Calculated properties

Q: What does r2SCAN give for the calcium platinum antimonide CaPt5Sb2 (Immm, orthorhombic)?
A: The states at Fermi level with spin-orbit coupling is 0.68 per eV per atom.

Task: estimate the rev-vdW-DF2 result for a neutral vacancy on the Te sublattice (VTe) in 1T-chromium ditelluride (27-site supercell, μ_Cr at the Cr-rich limit).
Answer: formation energy 1.7 eV